Calculated properties

r2SCAN+rVV10 run on rhombohedral Ba8As3PCl4 (R-3m, no. 166) finished: conduction-band density-of-states effective mass = 1.1 m_e, effective density of states for electrons at T = 300 K = 2.7e+19 cm^-3, energy distance from the lowest conduction band to the next = 0.00 eV, effective mass of holes = 3.5 m_e, hole DOS mass mdh = 9.6 m_e, VB effective density of states at 300 K = 7.4e+20 cm^-3
r2SCAN+rVV10 shifted to the HSE06 gap run on tetragonal RbLiHgS2 (I-4m2, no. 119) finished: refractive index in the long-wavelength limit = 2.27, optical dielectric constant = 5.14, index of refraction n for 589 nm light = 2.54, optical anisotropy Δn in the long-wavelength limit = 0.034, birefringence (λ = 589 nm) = 0.071, direct absorption onset at α = 1 μm⁻¹ = 2.16 eV
r2SCAN+rVV10 shifted to the HSE06 gap run on trigonal CsNaIrCl6 (P312, no. 149) finished: refractive index in the long-wavelength limit = 1.84, optical dielectric constant = 3.37, index of refraction n for 589 nm light = 1.80, optical anisotropy Δn in the long-wavelength limit = 0.105, birefringence (λ = 589 nm) = 0.157, direct absorption onset at α = 1 μm⁻¹ = 1.48 eV
hybrid DFT (HSE06) run on cubic Lu2Pd2O7 (Fd-3m, no. 227) finished: calculated bandgap energy = 2.81 eV
r2SCAN+U run on tetragonal MnV2O4 (I41/a, no. 88) finished: conduction-band density-of-states effective mass = 14 m_e, effective density of states for electrons at T = 300 K = 1.3e+21 cm^-3, ΔE to next CB (same spin) = 0.00 eV, spin splitting between the conduction band edges = 0.38 eV, effective mass of holes = 14 m_e, hole DOS mass mdh = 21 m_e
DFT (r2SCAN) run on monoclinic La4Ru3C5 (C2/m, no. 12) finished: La 5d contribution to N(EF) in states per eV per La atom = 0.44, La 4f contribution to N(EF) in states per eV per La atom = 0.059, Ru 4d contribution to N(EF) in states per eV per Ru atom = 0.66, C 2p contribution to N(EF) in states per eV per C atom = 0.15
r2SCAN+rVV10 with HSE06 band edges run on monoclinic K2ThSeS2 (C2/m, no. 12), potassium monovacancy, position 2a, x/a = 0, y/b = 0, z/c = 0 (remark: further charges may be stable) finished: ε(0/-1) − Ev = 0.89 eV, Ec − ε(0/-1) = 2.77 eV
r2SCAN+rVV10 run on orthorhombic strontium trisulfide (SrS3) (Aea2, no. 41) finished: rate of change of the band gap with pressure = -36.5 meV/GPa, calculated volumetric deformation potential of the energy gap = 1.31 eV, calculated dE_g^dir/d ln V = 1.31 eV, modulus of hydrostatic compression = 36.0 GPa
hybrid DFT (HSE06) run on CrPd5Cu2 (I4/mmm), on the lattice of CrNi5Cu2 (remark: doubtful: it relaxed to a cell whose proportions differ from the given one's by over 8%) finished: calculated bandgap energy = 0.00 eV
HSEsol run on (101) tetragonal K2SCl4Br2 surface (I4/m, no. 87), d_slab = 5.7 Å finished: calculated bandgap energy = 3.02 eV
r2SCAN+U run on NiSeO2 (Pm) finished: plasma frequency = 2.62 eV, rms Fermi velocity ⟨v_F²⟩^(1/2) = 5.94 ×10⁵ m/s, resistivity–mean free path product (ρλ) = 44.9 ×10⁻¹⁶ Ω m², ωp,min = 0.11 eV, largest principal plasma frequency = 4.49 eV, best-axis ρλ = 15.4 ×10⁻¹⁶ Ω m²
DFT (r2SCAN) run on orthorhombic RuIr3O8 (Immm, no. 71), dilute solid solution of cobalt (remark: it replaces Ru; with a chemical potential of -1.47 eV for the replaced atom) finished: solution energy E_sol (elemental solute reference) = -1.36 eV
r2SCAN+U run on tetragonal NiCoCrO4 (P4122, no. 91) finished: opposite-spin valence band edge below the VBM = 1.23 eV, opposite-spin CBM relative to the overall CBM = 2.67 eV
DFT (r2SCAN) run on rhombohedral Sr3Lu4O9 (R32, no. 155) finished: modulus of rigidity (G) = 57 GPa, Young's modulus (Y) = 150 GPa
DFT (r2SCAN) run on monoclinic Ni5Rh2Cu2 (C2/m, no. 12) finished: per-atom electron population of the occupied Ni(3d) states = 8.8, EF-referenced center of mass of the occupied Ni 3d partial DOS = -2.18 eV, per-atom electron population of the occupied Rh(4d) states = 8.4, EF-referenced center of mass of the occupied Rh 4d partial DOS = -2.97 eV, per-atom electron population of the occupied Cu(3d) states = 9.7, EF-referenced center of mass of the occupied Cu 3d partial DOS = -2.98 eV
r2SCAN+rVV10 run on tetragonal Ba4MnAs4 (P42/nmc, no. 137) finished: product of resistivity and electron mean free path along the least favourable axis = 198 ×10⁻¹⁶ Ω m², degree of transport spin polarisation = 100 %
DFT-PBEsol run on Al3P2As (P3m1), +0.75% uniaxial strain along [1-100] finished: lowest Γ-point phonon frequency excluding acoustic modes (imaginary reported as negative) = 74.59 cm⁻¹, isotropic average of the lattice thermal conductivity tensor at 300 K = 44.54 W/m-K, κL (⊥ c, 300 K) = 50.50 W/m-K, lattice thermal conductivity in the c direction at 300 K = 32.62 W/m-K, orientation-averaged phonon thermal conductivity at 300 K for isotopically pure material = 44.54 W/m-K
DFT (r2SCAN) run on orthorhombic La2AgN (Cmcm, no. 63) finished: La 5d contribution to N(EF) in states per eV per La atom = 0.90, La 4f contribution to N(EF) in states per eV per La atom = 0.11, Ag 4d contribution to N(EF) in states per eV per Ag atom = 0.037, N 2p contribution to N(EF) in states per eV per N atom = 0.11
r2SCAN+rVV10 run on orthorhombic Nb2Ni3P4 (Cmce, no. 64) finished: magnetization M = 0.00 μB/atom
PBE0-1/3 run on Cd3ZnSSe3 (P3m1), -0.75% uniaxial strain along [1-100] finished: calculated minimum direct band gap = 2.773 eV
r2SCAN+rVV10 run on La3Ge3Br2 (C2/m) finished: small-sphere absorption in water over the 400–700 nm range = 11 μm²/μm³, small-sphere absorption in water over the 700–1350 nm range = 6.5 μm²/μm³
r2SCAN+rVV10 with HSE06 band edges run on single-layer phosphorene in contact with Cu(100) (remark: this method failed a lab check: a barrier's change between two contacts, against spectra) finished: Ec − EF at the interface = 0.399 eV, EF − Ev at the interface = 1.12 eV
r2SCAN+U run on NaVO2 (C2/m) finished: V/N = 10.4 A^3/atom
DFT (r2SCAN) run on tetragonal Sr2Au5Al (I4mm, no. 107) finished: plasma frequency = 4.86 eV, rms Fermi velocity ⟨v_F²⟩^(1/2) = 7.51 ×10⁵ m/s, resistivity–mean free path product (ρλ) = 17.0 ×10⁻¹⁶ Ω m², ωp,min = 3.34 eV, largest principal plasma frequency = 5.46 eV, best-axis ρλ = 14.0 ×10⁻¹⁶ Ω m²
r2SCAN+U run on triclinic BaSr3Co4O12 (P1, no. 1) finished: per-atom electron population of the occupied Ba(5p) states = 5.9, occupied Ba 5p band center relative to the valence band maximum = -10.34 eV, per-atom electron population of the occupied Co(3d) states = 6.9, occupied Co 3d band center relative to the valence band maximum = -3.37 eV, per-atom electron population of the occupied O(2p) states = 5.0, occupied O 2p band center relative to the valence band maximum = -2.36 eV
r2SCAN+rVV10 with HSE06 band edges run on In3AlSb4 (I-42m), In vacancy, site 2a at 0 0 0 finished: zero-phonon line (ZPL) for hole capture at q = 0 = 0.67 eV, reorganization energy for hole capture by the q = 0 defect = 0.31 eV, mean phonon energy ħω for hole capture at q = 0 = 10 meV, lower limit of the Huang-Rhys parameter for hole capture at q = 0 = 32.9, classical NMP hole-capture barrier (initial charge state 0) = 0.10 eV, vertical emission energy for radiative hole capture by the 0 state = 0.35 eV
hybrid DFT (HSE06) run on D022 WNi3, at 5 GPa finished: DOS near EF (about ±0.2 eV) = 0.492 states/eV per atom, average vF = 4.289 10⁵ m/s
r2SCAN+rVV10 with HSE06 band edges run on C12H12Br2CdN2O2 (P-1), F on O's site finished: ε(+1/0) − Ev = 1.88 eV, Ec − ε(+1/0) = 1.60 eV, ε(0/-1) − Ev = 2.10 eV, Ec − ε(0/-1) = 1.38 eV
DFT (r2SCAN) run on hexagonal TmCuSi (P63/mmc, no. 194) finished: modulus of rigidity (G) = 65.3 GPa, Young's modulus (Y) = 163 GPa, Poisson's coefficient ν = 0.24, density ρ = 8.14 g/cm³, modulus of hydrostatic compression = 101 GPa, universal anisotropy = 0.69
DFT (r2SCAN) run on CaNiRhP2 (I-4m2) finished: C11 = 223 GPa, C12 = 70.0 GPa, C13 = 102 GPa, C33 = 216 GPa, C44 = 82.5 GPa, C66 = 42.4 GPa
PBEsol+U+V (U and V by linear response) run on monoclinic Mg2Ni3O8 (C2/m, no. 12), element: Ni finished: largest magnetic moment on any atom calculated with PBEsol+U+V = 0.00 Bohr magnetons
DFT (r2SCAN) run on tetragonal SrCu9Sn4 (I4/mcm, no. 140) finished: plasma frequency = 3.05 eV, rms Fermi velocity ⟨v_F²⟩^(1/2) = 5.71 ×10⁵ m/s, resistivity–mean free path product (ρλ) = 31.9 ×10⁻¹⁶ Ω m², ωp,min = 2.71 eV, largest principal plasma frequency = 3.21 eV, best-axis ρλ = 28.8 ×10⁻¹⁶ Ω m²